Compound  Space group  Case  Functional  Remark  Result
trigonal Zn₇MgO₈  No. 156  -  strained cells' stresses (r2SCAN)  -  longitudinal (P-wave) modulus fed into AMSET 204 GPa
Ni5SnTe2  I4/mmm  -  r2SCAN+rVV10  -  L* value 82; CIELAB a* 0.00; colour coordinate b* 9; CIELAB chroma C* 9
LaGa₂ deposited on AlGaN₂(0001̄)  -  -  r2SCAN  -  interface energy per unit area 0.83 J/m^2
monoclinic NbIrSr₂O₆  No. 12  -  r2SCAN+SOC  The undoped crystal's own electrons and holes change the coefficient by 10 μV/K or more up to 10¹⁸ per cm³ at 900 K, and the second set's often at heavier doping and lower temperature too. Those values hang on the gap, and on giving electrons and holes the same relaxation time. r2SCAN usually makes a gap too narrow. HSE06 gives these bands a gap of 2.55 eV  undoped Seebeck coefficient at 900 K -620 μV/K
tetragonal Al₂In₄AgLi₅Te₁₂  No. 82  -  r2SCAN  -  bulk modulus B_0 29 GPa
cubic Al₄Zn₄Ba₃  No. 217  -  r2SCAN  -  avg. Bader vol. (Ba) 29.0 Å^3; avg. Bader vol. (Zn) 28.4 Å^3; avg. Bader vol. (Al) 19.2 Å^3
tetragonal Ni₂LaGe₂  No. 139  (1 0 1) slab, top layer Ge, then Ni  r2SCAN  -  surface energy per unit area 1.28 J/m^2
orthorhombic AuTlSe  No. 74  -  HSE06  -  calculated energy band gap 0.00 eV
orthorhombic GaAuCa  No. 44  -  r2SCAN  -  N(E_F) with SOC 0.47 per eV per atom
rhombohedral W₄TaS₉Te  No. 160  Vac_S× (site 6 of 9), periodic cell with 45 atoms  r2SCAN+rVV10  -  average displacement of first-nearest-neighbor atoms away from the defect site 0.182 Å; largest displacement of a host atom 0.440 Å
orthorhombic SbO₂At  No. 63  ε_biax = +1% in the (001) plane  r2SCAN+D3(BJ)  -  lowest ω_opt(Γ) (< 0 if imaginary) -34.09 cm⁻¹
trigonal Mg₅SrP₄  No. 164  -  PET-OMat-S+D3(BJ) (machine-learned potential)  -  atomic volume 20.6 Å^3/atom
monoclinic AgKRbP  No. 11  -  SevenNet-l3i5 (machine-learned potential)  -  lowest ω_opt(Γ) (< 0 if imaginary) 47.30 cm⁻¹
orthorhombic Cu₂Ni₄Sr₃P₆  No. 71  (0 1 0) slab, spin-restricted  r2SCAN  -  surface energy per unit area 0.88 J/m^2
hexagonal Ag₂RhCa₆  No. 189  -  r2SCAN  -  plasma energy ħω_p 2.6 eV; v_F,rms 0.42 ×10⁶ m/s; logarithmic average phonon frequency ω_log 9.0 meV; coupling-weighted RMS phonon energy 12 meV; λ⟨ω²⟩ 24 meV²; median phonon energy weighted by α²F(ω)/ω 8.4 meV
tetragonal FeCu₂SiS₄  No. 121  -  r2SCAN  -  EFG V_zz (Cu) -1.25 ×10²¹ V/m²; electric field gradient asymmetry η at the copper nucleus 0.06; magnitude of C_Q(Cu) 6.66 MHz; position of the highest-frequency peak in the copper NQR spectrum 3.33 MHz; EFG V_zz (Fe) -11.0 ×10²¹ V/m²; electric field gradient asymmetry η at the iron nucleus 0.02